Crystal	Space group	System	Functional	Result
orthorhombic LaYGaSi	Amm2	-	r2SCAN	unscreened Drude ħω_p 2.88 eV; minimum unscreened plasma energy over polarizations 2.03 eV; lowest-energy plasmon 13.22 eV; solar absorptivity of the opaque material 53 %; visible light transmittance of a 10 nm film 27 %; hyperbolic window width 0.00 eV
In4Sb3Se	I-42m	-	r2SCAN	root-mean-square Fermi velocity 0.66 ×10⁶ m/s; logarithmic average phonon frequency ω_log 6.2 meV; Allen–Dynes root-mean-square phonon frequency ω_2 9.7 meV; product λ⟨ω²⟩ of electron-phonon coupling strength and mean-square phonon energy 43 meV²; phonon energy at 50% of the integrated e-ph coupling strength λ 5.0 meV; high-energy cut-off of the phonon spectrum 21 meV
monoclinic BaMn3(P2O7)2(010)	P21/c	O (out of MnO3) termination above PO, O, MnO2 (out of MnO3) and O	r²SCAN+U	surface energy σ 0.69 J/m²
trigonal Rb3NaRu2O8	P-3m1	-	r2SCAN	E above hull 1 meV per atom; cohesive energy per atom 4.23 eV atom⁻¹; ρ_calc 4.03 g/cm³
trigonal Ra3Ni2H12	P-3m1	-	r2SCAN	electronic density of states at the Fermi level N(E_F) 0.074 per eV per atom
monoclinic NaYAs2O7	C2	[100] axis strained uniaxially by +2%	PBEsol	softest optical mode frequency at q = 0 (negative if unstable) -33.09 cm-1; average electronic part of the relative permittivity 3.118; n_avg (long-wavelength limit, mean over directions) 1.766
orthorhombic Gd3Si2O8Br	Ima2	-	r²SCAN shifted to the HSE06 gap	long-wavelength refractive index 1.82; high-frequency dielectric constant 3.32; index of refraction at 589 nm 1.84; birefringence in the long-wavelength limit 0.008; Δn(589 nm) 0.008; Abbe's number 59
Zr2PtGa3	Fmmm	-	r2SCAN	free-carrier plasma frequency 2.70 eV; Fermi-surface rms average of v_F 3.58 ×10⁵ m/s; ρλ 27.0 ×10⁻¹⁶ Ω m²; lowest plasma frequency ω_p 2.33 eV; highest plasma frequency ω_p in any direction 3.01 eV; best-axis ρλ 22.3 ×10⁻¹⁶ Ω m²